Calculated properties

Crystal & Symmetry & Case & Method & Remark & Result \\
\hline
V4OF11 & P-1 & - & r2SCAN+U & - & electron effective mass mn* (density of states) 11 m0; Nc at 300 K 9.2e+20 cm^-3; energy distance to the next-lowest conduction band with the same spin orientation 0.12 eV; energy offset to the CBM of the other spin channel 1.03 eV; hole effective mass 9.7 m0; density of states effective mass of holes 4.1 m0 \\
CrRh2Sn & P4/mmm & Ru substituting for Rh, 1 in 16 & r²SCAN & - & substitution energy E_sub 0.69 eV \\
LT-Mo2ZrO8 & - & - & DD-r2SCANH with spin-orbit coupling & - & theoretical bandgap energy 6.04 eV \\
Co9Mn2Hf & R-3m & - & r²SCAN & - & local magnetic moment on Hf -0.38 Bohr magnetons; local magnetic moment on Mn 3.78 Bohr magnetons \\
PaLiCSe & R-3m & - & r2SCAN + spin-orbit coupling & - & spin-splitting energy ΔE (VB) 0.00 meV; linear spin-splitting coefficient for holes 0.00 eV Å; magnitude of the conduction-band spin splitting 0.00 meV; conduction-band spin-splitting coefficient α 0.00 eV Å \\
CuWO4 & P-1 & (01-1) surface, ending in O over Cu & r²SCAN & - & magnetization integrated within the sphere around each topmost Cu atom 0.58 Bohr magnetons \\
AlBe2CuTe4 & Pmn2_1 & hydrogen in an interstitial position (H_i) & r2SCAN, against HSE06's band edges & - & donor ionisation energy (EC − ED) 1.68 eV; acceptor charge transition level referenced to the VBM 0.54 eV; distance of the deepest charge transition level from the closer band edge 0.54 eV; E_f(H_i⁺, EF = E_VBM) 1.43 eV \\
NbCr3Ag2S8 & P222_1 & - & r²SCAN & - & electron effective mass mn* (density of states) 1.0 m0; Nc at 300 K 2.6e+19 cm^-3; energy distance to the next-lowest conduction band with the same spin orientation 0.00 eV; hole effective mass 0.63 m0; density of states effective mass of holes 0.87 m0; effective valence band density of states (300 K) 2.1e+19 cm^-3 \\
2H-SnS2 & - & interstitial tin (Sn_i) & r2SCAN+rVV10 with HSE06 band edges & further charges may be stable & zero-phonon transition energy for electron capture by the q = +3 defect 1.25 eV; reorganisation energy λ for electron capture by a centre of charge +3 0.19 eV; average phonon energy for electron capture in charge state +3 32 meV; lower bound on the HR factor for electron capture at charge +3 5.9; classical barrier for nonradiative electron capture in the +3 charge state 1.50 eV; free-to-bound emission peak (radiative electron capture, initial q = +3) 1.06 eV \\
GaIn2AsSb2 & P-4m2 & at p = 8 GPa & vdW-DF3-opt2 & - & cell volume per atom 27.4 A^3/atom \\
Sn8Mg3Sr3 & Immm & - & r²SCAN & - & g(EF) 0.40 per eV per atom \\
Sn & I4/m & - & r²SCAN & - & shortest Sn–Sn distance 3.02 Å \\
Y4PtSeS2 & P2/m & - & r²SCAN & - & CIELAB lightness L* 62; CIELAB a* (+ red, − green) 1; color parameter b* 7; CIELAB chroma 7 \\
Sn4AuAg & P2/m & - & r²SCAN & - & interband contribution to ε2 at 3 eV 6.4; interband contribution to ε2 at 5 eV 3.8 \\
Ag10Si4O13 & P-1 & carbon substituting for oxygen (C_O), crystallographic site 2i, (x, y, z) = (0.18, 0.12, 0.22) & r2SCAN with HSE06 band edges & - & unpaired-electron count n_unp at a net charge of +1 1; unpaired-electron count n_unp at a net charge of 0 0.00; unpaired-electron count n_unp at a net charge of -1 1 \\
SnAg5Sc6 & Immm & - & r²SCAN & - & reflectance at 450 nm 40 %; reflectance at 550 nm 38 %; reflectance at 633 nm 44 %; reflectance at 650 nm 45 % \\
AgCuIn2S4 & I-42m & In on Cu's site & r2SCAN with HSE06 band edges & further charges may be stable & E(2+/+) - E_VBM 1.02 eV; E_CBM - E(2+/+) 0.06 eV; E(+/0) - E_VBM 1.07 eV; donor ionization energy (+/0) 0.01 eV \\
Pt2Co3Rh & P2/m & - & GGA-PBEsol & without LO-TO splitting & maximum zone-center phonon frequency (no LO-TO splitting) 256 1/cm \\
CuRb2Po2 & Ibam & (001) biaxial strain, ε = +1.5% & r²SCAN & - & theoretical bandgap energy 0.00 eV \\
P63mc GaN(10-10) on P42/mnm SnO2(110) & - & - & r2SCAN+rVV10 & - & W_sep 1.46 J m⁻²; minimum interfacial distance 1.84 Å; interfacial dipole -0.987 eV \\
Sc2Ba2O5 & Pnma & - & r²SCAN & - & C44 56.3 GPa; C55 48.1 GPa; C66 57.9 GPa \\
orthorhombic SnSe & Pnma & - & r2SCAN+rVV10 & - & C11 56.2 GPa; C12 12.4 GPa; C13 17.1 GPa; C22 76.5 GPa; C23 31.5 GPa; C33 34.2 GPa \\
CaZr2Pd9 & P4/mmm & - & r²SCAN & - & unscreened Drude plasma energy 3.61 eV; lowest plasmon energy ħω_pl 9.20 eV; percentage of solar radiation absorbed by an opaque slab 46 %; VLT (10 nm film) 10 %; hyperbolic window width 0.00 eV; interband ε2 averaged over 800–2500 nm 11 \\
InCuY2 & P4/mmm & - & r²SCAN & - & resistivity–mean free path product along the worst axis 17.2 ×10⁻¹⁶ Ω m² \\